Crystal	Symmetry	System	Theory	Remark	Result
NpHI6	C2/m	-	HSE06	-	calculated minimum vertical gap between the valence and conduction bands 0.59 eV
BaPr2Lu2O7	Cmc21	-	r2SCAN+rVV10	-	mass density 7.81 g/cm³; energy above the convex hull of competing phases 4 meV/atom
Fe2CrCSn	P4/mmm	-3% uniaxial strain along [001]	HSE06	doubtful	E_strain 7.128 meV/atom; axial stress under uniaxial loading (tensile positive) -5.748 GPa
ordered Li2Si0.5Ge0.5S3	Cm	-1.5% isotropic strain within the (001) plane	HSE06	-	maximum first-shell S–neighbour separation r_max 2.501 Å; relative change in the (001) interplanar spacing 0.976 %